DFT results

Ba2NH [R-3m], Sr on Ba's site by r²SCAN with HSE06 band edges => unpaired electrons (charge +4) 2, unpaired electrons (charge +3) 1, unpaired electrons (charge +2) 0.00, unpaired electrons (charge 0) 0.00
tetragonal BaCuSeF [P4/nmm, tetragonal], antisite copper on the barium sublattice by r²SCAN with HSE06 band edges => unpaired electrons (charge -1) 0.00, unpaired electrons (charge -2) 1, unpaired electrons (charge -3) 0.00
GaF3 [R-3c], Zn on Ga's site by r²SCAN with HSE06 band edges (remark: further charges may be stable) => unpaired electrons (charge 0) 1, unpaired electrons (charge -1) 0.00
cubic Mg2SiO4 [Fd-3m, cubic], oxygen interstitial by r²SCAN with HSE06 band edges (remark: further charges may be stable) => unpaired electrons (charge +1) 1, unpaired electrons (charge 0) 0.00, unpaired electrons (charge -2) 0.00
zircon-type ScVO4 [I41/amd, tetragonal], antisite scandium on the vanadium sublattice by r²SCAN with HSE06 band edges => unpaired electrons (charge +4) 0.00, unpaired electrons (charge +3) 1, unpaired electrons (charge +1) 1, unpaired electrons (charge 0) 0.00, unpaired electrons (charge -2) 0.00
CdPdF6 [R-3], F vacancy by r²SCAN with HSE06 band edges => unpaired electrons (charge +1) 0.00, unpaired electrons (charge 0) 1, unpaired electrons (charge -1) 0.00
orthorhombic barium indium gallium oxide (Ba2InGaO5) [Imma, orthorhombic], antisite gallium on the indium sublattice by r²SCAN with HSE06 band edges => unpaired electrons (charge +1) 1, unpaired electrons (charge 0) 0.00
monoclinic yttrium zinc oxide (Y2ZnO4) [C2/m, monoclinic], lithium replacing zinc by r²SCAN with HSE06 band edges => unpaired electrons (charge +1) 0.00, unpaired electrons (charge 0) 1, unpaired electrons (charge -1) 0.00
triclinic aluminum vanadium oxide (AlVO4) [P-1, triclinic], aluminum monovacancy, crystallographic site 2i, (x, y, z) = (0.46, 0.38, 0.71) by r²SCAN with HSE06 band edges (remark: further charges may be stable) => unpaired electrons (charge +2) 1, unpaired electrons (charge +1) 2, unpaired electrons (charge 0) 1, unpaired electrons (charge -1) 0.00, unpaired electrons (charge -2) 1, unpaired electrons (charge -3) 0.00